First-principles data

According to PET-MAD-S 1.6 (machine-learned potential), Mo2Ga (I4/mmm) (remark: without LO-TO splitting) has a highest optical phonon frequency at Γ of 232 1/cm. At the DFT (r2SCAN) level, SrCdSSe (R3m) shows a lowest optical phonon frequency at Γ (imaginary shown as negative) of 73.20 1/cm, a relative permittivity ε_r (electronic contribution, averaged over directions) of 5.987, a zero-frequency electronic refractive index (directional average) of 2.447 and a double refraction (n_e − n_o) of -0.075. At the DFT (r2SCAN) level, V2O3(SeO4)2 (C2/c) (300 K) shows a lattice thermal conductivity along the a axis of 3.4 W m-1 K-1, a LTC along the b-axis of 2.5 W m-1 K-1 and a κ_L along c of 2.5 W m-1 K-1. According to vdW-DF2, BaV6O11 (P63/mmc) has a V/N of 11 Å³ per atom.